First-principles data

Task: estimate the r2SCAN result for a (021) slab of Cs3MgInSn3 (Pnma, No. 62) (remark: may be polar).
Answer: γ_surf 0.2 J/m2

Q: What does r2SCAN give for a (11-3) slab of Be3GePN5 (C2, No. 5) (remark: may be polar)?
A: The γ_surf is 2.7 J/m2.

Q: What does LDA give for a (110) slab of Ba8CuGa2 (C2/m, No. 12) (10.8 Å film) (remark: doubtful: it includes the strain energy of another functional's geometry)?
A: The γ_surf is 0.8 J/m2.

Task: estimate the r2SCAN result for the (171) surface of Ti2CuSi4 (Cmcm).
Answer: γ_surf 1.8 J/m2

Task: estimate the r2SCAN+D4 result for a (001) slab of Zr3Te2 (I4/mmm, No. 139).
Answer: γ_surf 0.2 J/m2

Task: estimate the r2SCAN result for a (10-12) slab of Ti3V2Ge3 (P6_3/mcm, No. 193).
Answer: γ_surf 2.0 J/m2

Q: What does r2SCAN+rVV10 give for the (120) surface of ZnGa2GeN4 (Pmn21)?
A: The γ_surf is 2.1 J/m2.

Q: What does WC give for a (10-10) slab of ZnSnF6 (R-3, No. 148) (7.6 Å film)?
A: The γ_surf is 0.8 J/m2.

Task: estimate the r2SCAN result for a (103) slab of AcAgOSe (P4/nmm, No. 129).
Answer: γ_surf 0.7 J/m2

Q: What does r2SCAN give for a (110) slab of NiBe3 (Pm-3m, No. 221) (no spin)?
A: The γ_surf is 2.5 J/m2.

Task: estimate the r2SCAN result for a (11-21) slab of TiNb3Be2B6 (P6/mmm, No. 191).
Answer: γ_surf 3.2 J/m2

Task: estimate the r2SCAN result for a (11-1) slab of CuTaO3 (C2/m, No. 12).
Answer: γ_surf 0.8 J/m2

Q: What does PBEsol give for a (100) slab of Y2ScAu (Imm2, No. 44) (3.6 Å film)?
A: The γ_surf is 1.3 J/m2.

Q: What does r2SCAN give for the (111) surface of Ta4AlGe (I422)?
A: The γ_surf is 2.4 J/m2.

Task: estimate the r2SCAN result for a (010) slab of Mn3As2 (C2/m, No. 12) (Mn3As2 termination above Mn3As2).
Answer: γ_surf 1.0 J/m2

Q: What does r2SCAN give for the (100) surface of Si2B11P (Cm) (remark: may be polar)?
A: The γ_surf is 2.9 J/m2.

Q: What does r2SCAN+U give for a (110) slab of KCuNiF6 (F-43m, No. 216)?
A: The γ_surf is 0.8 J/m2.

Q: What does r2SCAN give for a (230) slab of InGa3N4 (Pmn2_1, No. 31)?
A: The γ_surf is 1.8 J/m2.

Q: What does r2SCAN give for a (001) slab of AgGa2Te3I (Cm, No. 8) (remark: may be polar)?
A: The γ_surf is 0.3 J/m2.

Q: What does PBEsol give for the (311) surface of MgHfGa2 (P4/mmm)?
A: The γ_surf is 1.4 J/m2.

Q: What does r2SCAN+rVV10 give for a (114) slab of CdSiSb2 (I-42d, No. 122) (remark: may be polar)?
A: The γ_surf is 0.7 J/m2.

Task: estimate the r2SCAN result for a (100) slab of PdSi64 (P-43m, No. 215).
Answer: γ_surf 1.5 J/m2

Task: estimate the r2SCAN result for a (310) slab of Nb21S8 (I4/m, No. 87) (Nb termination above Nb and Nb).
Answer: γ_surf 1.8 J/m2

Q: What does PET-OMat-S (machine-learned potential) give for a (100) slab of NbFeNi2 (I4/mmm, No. 139) (3.6 Å film)?
A: The γ_surf is 2.3 J/m2.

Task: estimate the r2SCAN result for the (106) surface of ZrNb2Pd9 (I4/mmm).
Answer: γ_surf 2.1 J/m2

Task: estimate the r2SCAN result for a (016) slab of ScVCoB6 (P2/m, No. 10) (no spin).
Answer: γ_surf 2.3 J/m2

Q: What does r2SCAN give for a (11-20) slab of hexagonal ZrO (P-62m, No. 189)?
A: The γ_surf is 1.8 J/m2.

Q: What does r2SCAN give for the (01-12) surface of HfZn3Ga3 (R-3m)?
A: The γ_surf is 1.1 J/m2.

Q: What does PET-OMAD-S (machine-learned potential) give for a (0001) slab of Ir2Rh (P-3m1, No. 164) (13.2 Å film)?
A: The γ_surf is 2.6 J/m2.

Task: estimate the r2SCAN result for a (101) slab of zircon-type TmVO4 (Tm termination above 2 O).
Answer: γ_surf 1.1 J/m2

Task: estimate the r2SCAN+rVV10 result for a (22-1) slab of Na5VWSe8 (C2, No. 5).
Answer: γ_surf 0.3 J/m2

Task: estimate the r2SCAN result for a (001) slab of RhSn2 (Cmce, No. 64) (half a plane of Sn termination above Sn).
Answer: γ_surf 1.2 J/m2